Simulation summary

crystal; space group; functional; cell volume V [Å³]; number of atoms in the cell; volume per atom [Å³]
YTaO₄; P4̄m2, #115; RPBE; 71.51; 6; 11.92